formula, space group, method, result
Al1 Ba1 Cd1 Ga2, "I4̄m2, No. 119", PET-MAD-S 1.6 (machine-learned potential), volume of the unit cell (Z = 2) 236.6 Å³
ordered Hf₀.₇₅Zr₀.₂₅Rh, "R3̄m, No. 166", r2SCAN, volume of the unit cell (hexagonal axes) 418.6 Å³; number of atoms in the cell 24
Ag7 Ga2 Sn2 Zn1, "Cmmm, No. 65", r2SCAN, volume of the unit cell (Z = 2) 448.8 Å³
Pt4In5Ga3, P-43m, PBEsol, volume of the unit cell 240.5 Å³; number of formula units Z 1
Nb2 Ni3 Pt6 Sc1, "C2/m, No. 12", SevenNet-l3i5 (machine-learned potential), volume of the unit cell (24 atoms) 360.4 Å³; volume per atom 15.02 Å³
B2 HfRu, -, r2SCAN, volume of the unit cell 33.54 Å³; number of formula units Z 1
Cu1 Fe2 Ge1, "P3̄m1, No. 164", r2SCAN, volume of the unit cell (72 atoms) 905.8 Å³
TaOBr2, Pmmn, r2SCAN+rVV10, volume of the unit cell (16 atoms) 361.6 Å³; volume per atom 22.60 Å³